We ran r2SCAN on tetragonal LaPdPt2 (space group P4/mmm, tetragonal) and found that its interband ε2 at 0.5 eV is 3.7, its interband ε2 at 0.75 eV is 3.9, its interband ε2 at 1 eV is 2.5, its interband ε2 at 1.25 eV is 2.6, its interband ε2 at 1.5 eV is 8.0 and its interband ε2 at 2 eV is 22. We ran r2SCAN on rhombohedral LaNiAl4Ge2 (space group R-3m, rhombohedral) and found that its interband ε2 at 0.5 eV is 29, its interband ε2 at 0.75 eV is 28, its interband ε2 at 1 eV is 20, its interband ε2 at 1.25 eV is 15, its interband ε2 at 1.5 eV is 16 and its interband ε2 at 2 eV is 21. We ran r2SCAN on tetragonal Ba2MgPd3As4 (space group P-4m2, tetragonal) and found that its interband ε2 at 3 eV is 7.6 and its interband ε2 at 5 eV is 7.5. We ran r2SCAN on hexagonal SrCa2Ge6 (space group P6/mmm, hexagonal) and found that its interband ε2 at 0.5 eV is 30, its interband ε2 at 0.75 eV is 58, its interband ε2 at 1 eV is 28, its interband ε2 at 1.25 eV is 16, its interband ε2 at 1.5 eV is 13 and its interband ε2 at 2 eV is 22. We ran r2SCAN on tetragonal Ru2ZnAl3 (space group P4/mmm, tetragonal) and found that its interband ε2 at 0.5 eV is 21, its interband ε2 at 0.75 eV is 16, its interband ε2 at 1 eV is 17, its interband ε2 at 1.25 eV is 20, its interband ε2 at 1.5 eV is 17 and its interband ε2 at 2 eV is 20. When RuPtCuSi (space group F-43m) is calculated with r2SCAN, the interband ε2 at 0.5 eV is 15, the interband ε2 at 0.75 eV is 19, the interband ε2 at 1 eV is 19, the interband ε2 at 1.25 eV is 25, the interband ε2 at 1.5 eV is 27 and the interband ε2 at 2 eV is 17. When orthorhombic La6Cu5Au (space group Immm, orthorhombic) is calculated with r2SCAN, the interband ε2 at 0.5 eV is 36, the interband ε2 at 0.75 eV is 25, the interband ε2 at 1 eV is 20, the interband ε2 at 1.25 eV is 16, the interband ε2 at 1.5 eV is 14 and the interband ε2 at 2 eV is 15. We ran r2SCAN on CaLaY2In4 (space group R-3m) and found that its interband ε2 at 3 eV is 9.8 and its interband ε2 at 5 eV is 5.3.